Calculations on monoclinic Ti2Si2O7 in C2/m, #12 with r2SCAN yield a cell volume (22 atoms) of 241.8 Å³.
With PBEsol, we obtain for tetragonal Y4Fe4B3C in I4mm, #107 (remark: doubtful: it relaxed to a cell whose proportions differ from the given one's by over 8%) a unit cell volume (Z = 2) of 366.2 Å³ and a volume per atom of 15.26 Å³.